First-principles data

compound  space group  case  theory  remark  result  expt.
GaTi5Te2  I4/mcm  -  r2SCAN  -  nearest-neighbour spacing d(Ga–Ga) 2.60 Å; nearest-neighbour spacing d(Ti–Ti) 2.60 Å; closest Ti–Ga contact distance 2.70 Å; closest Ti–Te contact distance 2.74 Å  -
InAu4Mg2La  R-3m  -  r2SCAN  -  free-carrier plasma frequency 4.48 eV; Fermi-surface rms average of vF 6.11 ×10⁵ m/s; ρλ 16.5 ×10⁻¹⁶ Ω m²; smallest intraband plasma frequency 3.54 eV; largest principal plasma frequency 4.89 eV; ρλ along the most favorable axis 14.2 ×10⁻¹⁶ Ω m²  -
tetragonal lead titanate  P4mm  -  PBEsol  -  crystal density 7.92 g/cm³; energy relative to competing phases -32 meV atom⁻¹  density 7.9 g/cm³ (single crystal)
W (tungsten)  -  -  r2SCANh  -  a 3.165 Å  a = 3.165 Å (bcc, 298 K)
ZnCsAs  C2/m  under 4 GPa  MS0  -  atomic volume 29 Å3/atom  -
SnIn2S  I-42d  -  Boltzmann equation in r2SCAN  -  r2SCAN BTE coherent share of κ_lat at 300 K 2.17 %; r2SCAN Boltzmann-equation mean phonon linewidth relative to frequency at 300 K 1.84 %  -
TaCrMn2O6  R3  -  r2SCAN+U shifted to the HSE06 gap  -  ordinary-ray index of refraction at a wavelength of 589 nm 2.24; refractive index for 589 nm light polarised parallel to the c-axis 2.23  -
ZnMgBaS3  Cmcm  -  r2SCAN  -  c-axis hole mass mh,c 0.50 m_0; hole effective mass along the a axis 1.5 m_0; hole effective mass along the b axis 2.3 m_0  -
double perovskite YLiRb2Br6  -  -  r2SCAN+rVV10  -  me* 1.70 m_0  -
HgBi4SeS6  C2/m  -  r2SCAN+rVV10 shifted to the HSE06 gap  -  calculated absorption edge offset above Eg 0.29 eV; direct absorption onset at α = 10 μm⁻¹ 2.26 eV; linear absorption coefficient (direct transitions, 589 nm) 4.2 per μm; photovoltaic efficiency limit of a 0.5 μm film from direct optical transitions 24.2 %  -
Ta4TlLi4Cs7O16  P1  -  r2SCANh  -  calculated E_gap 4.9 eV  -
amorphous Si3N4  -  interstitial Co, mean over sites  HSE06  this method failed its lab check in oxides; a learned potential made the glass  effective Hubbard correlation energy U of the defect in the +1 charge state 1.36 eV  -